Simulation summary

When beta-tin silicon in I41/amd is calculated with GGA-PBEsol, the unit cell volume is 60.08 Å³ and the number of atoms in the cell is 4.